According to DFT-r2SCAN, pyrochlore lanthanum hafnium oxide has a net magnetic moment of 0.00 μB per formula unit.
According to DFT-PBEsol, K2BiPaO6 in Fm-3m has a total spin moment per formula unit of 0.00 μB.